Computed values

When monoclinic YAgSn2Se4 (space group P2/m, #10) is calculated with HSE06 + spin-orbit coupling, the S (undoped, τ ∝ 1/DOS, 600 K) is -410 uV/K and the S (undoped, τ ∝ 1/DOS, 900 K) is -137 uV/K.
We ran r2SCAN + spin-orbit coupling on antiperovskite Yb3PbO (remark: The undoped crystal's own electrons and holes change the coefficient by 10 μV/K or more up to 10²¹ per cm³ at 300 K, up to 10²¹ at 600 K and up to 10²¹ at 900 K, and the second set's often at heavier doping and lower temperature too. Those values, of which some even have their sign reversed, hang on the overlap, and on giving electrons and holes the same relaxation time. r2SCAN can close a real gap; The holes are so heavy that they may hop rather than move in bands, which the calculation assumes) and found that its S (undoped, τ ∝ 1/DOS, 300 K) is -86 uV/K, its S (undoped, τ ∝ 1/DOS, 600 K) is -63 uV/K and its S (undoped, τ ∝ 1/DOS, 900 K) is -56 uV/K.
We ran HSE06 + spin-orbit coupling on monoclinic SiTe (space group Cm, #8) and found that its S (undoped, τ ∝ 1/DOS, 600 K) is -440 uV/K and its S (undoped, τ ∝ 1/DOS, 900 K) is -245 uV/K.
When Ba3Ta2S8 (space group P2/m) is calculated with HSE06 + spin-orbit coupling, the S (undoped, τ ∝ 1/DOS, 900 K) is -583 uV/K.
We ran r2SCAN + spin-orbit coupling on AlB2-type TiB2 (remark: The undoped crystal's own electrons and holes change the coefficient by 10 μV/K or more up to 10²¹ per cm³ at 300 K, up to 10²¹ at 600 K and up to 10²¹ at 900 K, and the second set's often at heavier doping and lower temperature too. Those values, of which some even have their sign reversed, hang on the overlap, and on giving electrons and holes the same relaxation time. r2SCAN can close a real gap) and found that its S (undoped, τ ∝ 1/DOS, 300 K) is 2 uV/K, its S (undoped, τ ∝ 1/DOS, 600 K) is -6 uV/K and its S (undoped, τ ∝ 1/DOS, 900 K) is -9 uV/K.
When nevskite (BiSe) (space group P-3m1, #164) is calculated with r2SCAN + spin-orbit coupling (remark: The undoped crystal's own electrons and holes change the coefficient by 10 μV/K or more up to 10²⁰ per cm³ at 300 K, up to 10²⁰ at 600 K and up to 10²¹ at 900 K, and the second set's often at heavier doping and lower temperature too. Those values, of which some even have their sign reversed, hang on the overlap, and on giving electrons and holes the same relaxation time. r2SCAN can close a real gap. HSE06 gives these bands no gap), the S (undoped, τ ∝ 1/DOS, 300 K) is -43 uV/K, the S (undoped, τ ∝ 1/DOS, 600 K) is -59 uV/K and the S (undoped, τ ∝ 1/DOS, 900 K) is -51 uV/K.
We ran HSE06 + spin-orbit coupling on tetragonal Cu2MgTiSe4 (space group I-42m, #121) and found that its S (undoped, τ ∝ 1/DOS, 900 K) is -560 uV/K.
When tetragonal WSi2 (space group I4/mmm) is calculated with r2SCAN + spin-orbit coupling (remark: The undoped crystal's own electrons and holes change the coefficient by 10 μV/K or more up to 10²⁰ per cm³ at 300 K, up to 10²¹ at 600 K and up to 10²¹ at 900 K, and the second set's often at heavier doping and lower temperature too. Those values, of which some even have their sign reversed, hang on the overlap, and on giving electrons and holes the same relaxation time. HSE06 gives these bands no gap), the S (undoped, τ ∝ 1/DOS, 300 K) is 0 uV/K, the S (undoped, τ ∝ 1/DOS, 600 K) is -3 uV/K and the S (undoped, τ ∝ 1/DOS, 900 K) is -7 uV/K.
We ran r2SCAN + spin-orbit coupling on monoclinic Ag2Ga2GeO6 (space group C2/m, #12) and found that its S (undoped, τ ∝ 1/DOS, 900 K) is -799 uV/K.
We ran HSE06 + spin-orbit coupling on As2Se2S (space group R3m) and found that its S (undoped, τ ∝ 1/DOS, 600 K) is -741 uV/K and its S (undoped, τ ∝ 1/DOS, 900 K) is -481 uV/K.
When monoclinic Ge3TeSe2 (space group P21/m, #11) is calculated with r2SCAN + spin-orbit coupling (remark: The undoped crystal's own electrons and holes change the coefficient by 10 μV/K or more up to 10¹⁸ per cm³ at 300 K, up to 10¹⁹ at 600 K and up to 10²⁰ at 900 K, and the second set's often at heavier doping and lower temperature too. Those values, of which some even have their sign reversed, hang on the gap, and on giving electrons and holes the same relaxation time. r2SCAN usually makes a gap too narrow. HSE06 gives these bands a gap of 0.42 eV), the S (undoped, τ ∝ 1/DOS, 300 K) is -363 uV/K, the S (undoped, τ ∝ 1/DOS, 600 K) is -179 uV/K and the S (undoped, τ ∝ 1/DOS, 900 K) is -94 uV/K.
We ran r2SCAN + spin-orbit coupling on tetragonal Ca2Mg2As2O (space group I4/mmm, #139) and found that its S (undoped, τ ∝ 1/DOS, 900 K) is -744 uV/K.
We ran HSE06 + spin-orbit coupling on orthorhombic SrAu2SnS4 (space group I222, #23) and found that its S (undoped, τ ∝ 1/DOS, 900 K) is -344 uV/K.
We ran HSE06 + spin-orbit coupling on tetragonal BaAu2Te2 (space group I41/amd, #141) and found that its S (undoped, τ ∝ 1/DOS, 900 K) is -674 uV/K.
We ran r2SCAN + spin-orbit coupling on orthorhombic MoO3 (space group Cmcm, #63) and found that its S (undoped, τ ∝ 1/DOS, 900 K) is -924 uV/K.
We ran r2SCAN + spin-orbit coupling on Hf3N4 (space group C2/m) (remark: The undoped crystal's own electrons and holes change the coefficient by 10 μV/K or more up to 10¹⁸ per cm³ at 900 K, and the second set's often at heavier doping and lower temperature too. Those values hang on the gap, and on giving electrons and holes the same relaxation time. r2SCAN usually makes a gap too narrow. HSE06 gives these bands a gap of 1.88 eV) and found that its S (undoped, τ ∝ 1/DOS, 900 K) is -552 uV/K.